Computed values

triclinic C10H13ClN4O3 (No. 2) by r²SCAN+rVV10 -> cell volume V 541.3 Å³, number of formula units Z 2
rhombohedral CsAsSTe (No. 160) by r²SCAN -> cell volume V (hexagonal axes, Z = 3) 369.1 Å³, volume per atom 30.76 Å³
tetragonal ScZrInGa (No. 99) by TPSS -> cell volume V (Z = 1) 80.24 Å³
orthorhombic Zn4S3Se (No. 25) by SOGGA -> cell volume V 158.2 Å³, number of formula units Z 1, volume per atom 19.77 Å³
hexagonal YHS (No. 187) by r²SCAN+D4 -> cell volume V 45.06 Å³, number of atoms in the cell 3
monoclinic BiSbSTe2 (No. 8) by GGA-PBEsol -> cell volume V 600.2 Å³, number of atoms in the cell 20, volume per atom 30.01 Å³
cubic W3Mn (No. 225) by revTPSS -> cell volume V 231.5 Å³, number of formula units Z 4
orthorhombic disodium selenate (No. 70) by MACE-MPA-0 (machine-learned potential) -> cell volume V 822.1 Å³, number of formula units Z 8, volume per atom 14.68 Å³
monoclinic Nb4C2SeSTe2 (No. 8) by HSE06+D3(BJ) -> cell volume V 333.9 Å³, number of atoms in the cell 20
monoclinic K5Mo4SbO16 (No. 15) by r²SCAN -> cell volume V (Z = 4) 1743 Å³, volume per atom 16.76 Å³
tetragonal Ba2Zn4SnGe3 (No. 115) by r²SCAN -> cell volume V 225.2 Å³, number of formula units Z 1, volume per atom 22.52 Å³
tetragonal Nb2Si3Te (No. 99) by r²SCAN -> cell volume V 102.4 Å³, number of formula units Z 1, volume per atom 17.06 Å³